CsKHgTe (F-43m)
functional: AM05
unit cell volume: 623.1 Å³
number of formula units Z: 4